First-principles data

[DFT (r2SCAN)] Al7PAs2Sb4 [R3m]: unit cell volume (hexagonal axes) = 1101 Å³, number of atoms in the cell = 42
[r2SCAN0] SrGeO3 [Pm-3m]: cell volume (Z = 1) = 53.65 Å³, volume per atom = 10.73 Å³